r2SCAN run on trigonal LaSc2MgPt2 [#164] finished: shortest Sc–Pt distance = 2.66 angstrom, shortest Sc–Mg distance = 2.95 angstrom, shortest La–Pt distance = 3.30 angstrom
PBEsol+DMFT at 600 K with a fixed double counting, paramagnetic run on tetragonal Fe6Al9Ge [#99], double counting: fixed, bands: pbesol, kelvin: 600 finished: DMFT-calculated electronic gap of the paramagnet = 0.0 eV, DMFT mass enhancement 1/Z = 1.31, DMFT-calculated electronic heat capacity coefficient per f.u. = 13.1 mJ/(mol K²), maximum single-axis long-lived local moment of the paramagnetic phase from DMFT = 0.21 μB, maximum DMFT instantaneous local moment √⟨m_z²⟩ = 1.66 μB